DFT results

ordered Hf<sub>0.5</sub>Zr<sub>0.5</sub>O<sub>2</sub> (space group Pban, No. 50)
functional: PET-OMat-S (machine-learned potential)
unit cell volume: 136.8 Å³
number of atoms in the cell: 12
volume per atom: 11.40 Å³

Zr2N2O (space group I4/mmm)
functional: DFT-LDA
unit cell volume: 169.7 Å³
number of atoms in the cell: 10

tungsten platinum silicide (WPtSi) (space group F-43m, No. 216)
functional: RPBE
unit cell volume (12 atoms): 211.7 Å³

Hf<sub>7</sub>Mo intermetallic (space group P4/mmm, No. 123)
functional: r2SCAN meta-GGA
unit cell volume: 171.8 Å³
number of formula units Z: 1
volume per atom: 21.47 Å³

gold indium oxide (AuInO<sub>2</sub>) (space group P6<sub>3</sub>/mmc, No. 194)
functional: SevenNet-0 (machine-learned potential)
unit cell volume (Z = 2): 123.3 Å³

Mo<sub>2</sub>SiSe<sub>4</sub>S<sub>2</sub> (space group P-3m1, No. 164)
functional: r2SCAN+rVV10
unit cell volume: 178.3 Å³
number of atoms in the cell: 9

Cd<sub>2</sub>SeTe (space group R3m, No. 160)
functional: DFT (PBEsol)
unit cell volume (hexagonal axes): 374.6 Å³
number of formula units Z: 3

TiO(CO<sub>3</sub>) (space group P2<sub>1</sub>2<sub>1</sub>2<sub>1</sub>, No. 19)
functional: r2SCAN+rVV10
unit cell volume: 256.8 Å³
number of formula units Z: 4

tetragonal EuCaTi₂O₆ (space group P4/mmm)
functional: DFT (PBEsol)
unit cell volume (Z = 1): 115.2 Å³

ScIr<sub>2</sub>Co intermetallic (space group C2/m, No. 12)
functional: r2SCAN+rVV10
unit cell volume: 115.5 Å³
number of atoms in the cell: 8
volume per atom: 14.44 Å³

BeHg4S3Te2 (space group R3m)
functional: DFT (PBEsol)
unit cell volume (hexagonal axes, 30 atoms): 795.9 Å³

Ba2LaSbO6 (space group Fm-3m)
functional: DFT (PBE)
unit cell volume: 667.8 Å³
number of formula units Z: 4